First-principles data

We ran r2SCAN meta-GGA on 312 MAX phase Ti3GeC2 and found that its ⟨ε2^inter⟩ (800–2500 nm) is 27.